Computed values

DFT (r2SCAN) predicts that AgAsGe2S6 (C2/c) has a modulus of elasticity in shear of 15.3 GPa, a modulus of elasticity of 39.9 GPa, a Poisson's ratio (μ) of 0.30, a density of 3.86 g/cm³, a B of 31.7 GPa and a universal anisotropy factor A_U of 2.0.